Computed values

TiBeB (Pnma) by PBE => magnetic moment per formula unit 0.00 μB
KZn7Pd7AuF48 (R3) by r2SCAN0 => magnetic moment per formula unit 0.00 μB
Hg₈Cd₃VTe₁₂ (P1) by r2SCAN+rVV10 => magnetic moment per formula unit 0.00 μB
MgMn₂Rh₂P₄ (P-3m1) by r2SCAN+rVV10 => magnetic moment per formula unit 0.00 μB
Cs₂Li₂GeO₄ (P-1) by r²SCAN => magnetic moment per formula unit 0.00 μB
Zr3MnAl3Si2 (P-62m) by r²SCAN => magnetic moment per formula unit 0.00 μB
Pr₃Nb₂N₆ (I4/mmm) by r²SCAN (remark: 4f moments left out) => magnetic moment per formula unit 0.00 μB
HgCd₃O₄ (C2) by r²SCAN => magnetic moment per formula unit 0.00 μB
Cu₃ZnScTe₄ (P-43m) by r²SCAN => magnetic moment per formula unit 0.00 μB
Co₂Be₇Si₂ (R3m) by PBE => magnetic moment per formula unit 0.00 μB
Zn₂₄Ga₂₃AsO₂₄N₂₄ (Cm) by r²SCAN => magnetic moment per formula unit 0.00 μB
Bi2FeO5 (Pnnm) by r2SCAN+U+rVV10 => magnetic moment per formula unit 0.00 μB
MgGdPtGe2 (I-4m2) by r²SCAN (remark: another spin order may be lower) => magnetic moment per formula unit 7.05 μB
CoGeWO₆ (P4₂nm) by r2SCAN+U => magnetic moment per formula unit 0.00 μB
Rh₄O₃ (Pmmm) by r²SCAN (remark: the magnetic order is undecided) => magnetic moment per formula unit 0.06 μB
phenakite-type Be₂GeO₄ by r²SCAN => magnetic moment per formula unit 0.00 μB